Computed values

Task: estimate the HSE06, with the vacuum from r2SCAN+rVV10 result for a (11-20)-oriented ordered GaSe0.5S0.5 surface (No. 160).
Answer: surface ionization energy (HSE06) 5.24 eV and EA (HSE06, most stable surface) 3.33 eV

Task: estimate the HSE06, with the vacuum from r2SCAN result for the (0001) surface of ilmenite NaBiO3 (R-3) (against: water).
Answer: surface ionization energy (HSE06) 6.90 eV and surface EA (HSE06) 4.25 eV